PBE+D3 run on fcc Cu finished: unit cell volume (4 atoms) = 45.82 Å³, volume per atom = 11.46 Å³
DFT (LDA) run on AlN (space group F-43m) finished: unit cell volume = 82.44 Å³, number of formula units Z = 4, volume per atom = 10.31 Å³
PET-OMat-S (machine-learned potential) run on Al2SiO5 (space group Pnnm) finished: unit cell volume (Z = 4) = 352.6 Å³
r²SCAN+U run on RbFeRh₂O₆ (space group R-3, no. 148) finished: unit cell volume (hexagonal axes) = 482.1 Å³, number of formula units Z = 3
r²SCAN+rVV10 run on NiZnAsBr (space group Pm, no. 6) finished: unit cell volume (Z = 20) = 1579 Å³, volume per atom = 19.74 Å³
DFT-PBEsol run on La2Ir3Ge (space group R-3m) finished: unit cell volume (hexagonal axes, Z = 3) = 335.1 Å³
DFT (r2SCAN) run on Fe₇Te₆ (space group Cmm2, no. 35) finished: unit cell volume (Z = 2) = 619.8 Å³, volume per atom = 23.84 Å³
MACE-MPA-0 (machine-learned potential) run on LiLaTi2O6 (space group P4/mmm) finished: unit cell volume (10 atoms) = 118.6 Å³
DFT (LDA) run on ZrPt₂S₅Se (space group Cm, no. 8) finished: unit cell volume = 359.4 Å³, number of atoms in the cell = 18, volume per atom = 19.96 Å³
DFT-PBEsol run on ZrRe₂ (space group P6₃/mmc, no. 194) finished: unit cell volume (Z = 4) = 204.6 Å³
SCC-DFTB (tight binding) run on lonsdaleite (C) finished: unit cell volume = 22.57 Å³, number of atoms in the cell = 4, volume per atom = 5.643 Å³
DFT-PBE run on KCo₂In₉ (space group P6/mmm, no. 191) finished: unit cell volume = 292.3 Å³, number of formula units Z = 1
r²SCAN+rVV10 run on CaThP₂ (space group R-3m, no. 166) finished: unit cell volume (hexagonal axes) = 305.5 Å³, number of atoms in the cell = 12
SevenNet-0+D3(BJ) (machine-learned potential) run on ordered YTa₀.₅Nb₀.₅O₄ (space group P2, no. 3) finished: unit cell volume (12 atoms) = 148.9 Å³
DFT (r2SCAN) run on NdNiAl₂ (space group Cmcm, no. 63) finished: unit cell volume (16 atoms) = 304.5 Å³, volume per atom = 19.03 Å³
DFT-PBEsol run on hcp Zn (space group P6₃/mmc, no. 194) finished: unit cell volume = 28.41 Å³, number of atoms in the cell = 2
r²SCAN+rVV10 run on LiYS₂ (space group R-3m, no. 166) finished: unit cell volume (hexagonal axes, 12 atoms) = 241.7 Å³
MACE-MPA-0 (machine-learned potential) run on TiOS (space group Cmmm, no. 65) finished: unit cell volume = 176.2 Å³, number of atoms in the cell = 12
PBE0 run on Na₃Mg(CO₃)(PO₄) (space group P2₁/m, no. 11) finished: unit cell volume (26 atoms) = 302.4 Å³, volume per atom = 11.63 Å³
DFT (r2SCAN) run on Th₂C (space group R-3m, no. 166) finished: unit cell volume (hexagonal axes) = 225.6 Å³, number of atoms in the cell = 9, volume per atom = 25.07 Å³
hybrid DFT (HSE06) run on ScMn₂Si₂ (space group I4/mmm, no. 139) (remark: doubtful) finished: unit cell volume = 166.6 Å³, number of formula units Z = 2
hybrid DFT (HSE06) run on AgCdAlTe₃ (space group C222₁, no. 20) finished: unit cell volume = 773.8 Å³, number of atoms in the cell = 24
DFT (r2SCAN) run on La₂Sn (space group Pnma, no. 62) finished: unit cell volume = 391.3 Å³, number of atoms in the cell = 12, volume per atom = 32.61 Å³
DFT-PBEsol run on Tl₂MnSiSe₄ (space group I-42m, no. 121) finished: unit cell volume (Z = 2) = 401.3 Å³